Computed values

crystal & space group & method & d ln M/d ln V & bulk modulus [GPa] \\
\hline
Ti3Zn3N & Fd-3m & r2SCAN meta-GGA & 4.30 & 151 \\
Ti$_{5}$WZn$_{4}$ & No. 123 & r2SCAN meta-GGA & 2.74 & 127 \\
V$_{6}$FeGe & No. 200 & r2SCAN meta-GGA & 4.47 & 186 \\
Sr$_{4}$RhSb & No. 15 & r2SCAN meta-GGA & 0.05 & 23.7 \\